Computed values

With DFT (r2SCAN), we obtain for PrMg2Cu9 (P63/mmc) a heat of formation of -0.15 eV per atom.